Within DFT (r2SCAN), La2Pt [C2/m] is found to have a nearest neighbours (La–Pt) of 2.95 Å.
monoclinic Na₂Ag₂CdCl₆ [C2/m] was studied in DFT (r2SCAN), where its nearest neighbours (Cd–Cl) equals 2.59 Å, its nearest neighbours (Ag–Cl) equals 2.69 Å and its nearest neighbours (Na–Cl) equals 2.76 Å.
Within DFT (r2SCAN), cubic Ra₂YPtO₆ [Fm3̄m] is found to have a nearest neighbours (Pt–O) of 2.00 Å, a nearest neighbours (Y–O) of 2.23 Å and a nearest neighbours (Ra–O) of 2.99 Å.
Ca2PbNpO6 [R3] was studied in DFT (r2SCAN), where its nearest neighbours (Np–O) equals 2.07 Å, its nearest neighbours (Ca–O) equals 2.31 Å and its nearest neighbours (Pb–O) equals 2.41 Å.